Calculated properties

[r²SCAN] Nb2MoSn [P42/mmc]: plasma frequency = 2.3 eV, root-mean-square Fermi velocity = 0.28 ×10⁶ m/s, total DOS at the Fermi level (both spins) = 0.48 per eV per atom, electron-phonon coupling parameter λep = 0.61, λtr = 0.61, median phonon energy weighted by α_tr²F(ω)/ω = 21 meV
[r²SCAN] Nb5Al2C3 [R-3m]: plasma frequency = 3.3 eV, root-mean-square Fermi velocity = 0.45 ×10⁶ m/s, total DOS at the Fermi level (both spins) = 0.29 per eV per atom, electron-phonon coupling parameter λep = 0.35, λtr = 0.34, median phonon energy weighted by α_tr²F(ω)/ω = 26 meV
[r²SCAN] ScRuRhIn [Pmmm]: plasma frequency = 4.7 eV, root-mean-square Fermi velocity = 0.55 ×10⁶ m/s, total DOS at the Fermi level (both spins) = 0.44 per eV per atom, electron-phonon coupling parameter λep = 0.16, λtr = 0.17, median phonon energy weighted by α_tr²F(ω)/ω = 16 meV
[r²SCAN] Ti2CN [P4/mmm]: plasma frequency = 5.9 eV, root-mean-square Fermi velocity = 0.65 ×10⁶ m/s, total DOS at the Fermi level (both spins) = 0.31 per eV per atom, electron-phonon coupling parameter λep = 0.49, λtr = 0.64, median phonon energy weighted by α_tr²F(ω)/ω = 37 meV